Calculated properties

Compound & Symmetry & Theory & Permittivity at 633 nm (ε1) & Permittivity at 633 nm (ε2) \\
\hline
Sr$_{2}$Ca$_{4}$Bi$_{3}$F$_{2}$ & I4/mmm, #139 & r2SCAN+rVV10 & 9.0 & 0.92 \\
CrB-type ThIr & - & r²SCAN & 5.7 & 26 \\
YAu$_{2}$Zn$_{9}$ & I4$_{1}$/amd, #141 & r²SCAN & -8.0 & 30 \\
Sr$_{2}$Ir$_{4}$SnAs$_{3}$ & P-4m2, #115 & r²SCAN & -3.0 & 13 \\
RuSn & Pm-3m, #221 & r²SCAN & 7.8 & 23 \\
Pd$_{8}$Ga$_{2}$Ge & Immm, #71 & r²SCAN & -7.5 & 21 \\
Y2IrSn6 & Cmmm & r²SCAN & 0.50 & 18 \\
Hf$_{8}$Si & I4/mmm, #139 & r²SCAN & -5.4 & 19 \\
LaPdZnAl$_{2}$ & Imm2, #44 & r²SCAN & -7.1 & 15 \\
antiperovskite Ca3NTl & - & r²SCAN & 1.8 & 5.3 \\
Mg$_{3}$ZrRh$_{3}$ & Cmmm, #65 & r²SCAN & -1.4 & 17 \\
BaAg2Bi2 & P21/m & r2SCAN+rVV10 & 6.3 & 15 \\
Hf$_{5}$Ru$_{6}$Al & Immm, #71 & r²SCAN & 10 & 23 \\
ScRuRhAl & F-43m, #216 & r²SCAN & -0.13 & 17 \\
CrFe$_{2}$PtN & P4/mmm, #123 & r²SCAN & -5.0 & 21 \\
Y$_{12}$Pd$_{5}$In & Immm, #71 & r²SCAN & -4.0 & 18 \\
Ca4RhZn & C2/c & r²SCAN & -8.6 & 9.8 \\
CaAgGa & P-6m2, #187 & r²SCAN & -9.9 & 10 \\
Y8Ge3PSe3 & R-3m & r2SCAN+rVV10 & 5.6 & 11 \\
NbCo$_{4}$Ni & F-43m, #216 & r²SCAN & 5.2 & 27 \\
LaSnSb & Cmcm, #63 & r2SCAN+rVV10 & -4.4 & 20 \\
La$_{2}$GeBi & Cmcm, #63 & r2SCAN+rVV10 & 7.5 & 14 \\
Ba$_{6}$Ag$_{5}$In & Immm, #71 & r²SCAN & 1.2 & 5.2 \\
SrPt$_{2}$ZnIn & I-4m2, #119 & r²SCAN & -2.5 & 11 \\